Formula  Space group  Functional  Spin-orbit-induced spin splitting in the valence band [meV]  Spin-splitting parameter α of the valence band [eV Å]  Conduction-band spin splitting Δ_c [meV]  CB spin-splitting coefficient α [eV Å]
potassium dimesoperiodate (K4I2O9)  P63/mmc, hexagonal  r²SCAN + SOC  0.00  0.00  0.00  0.00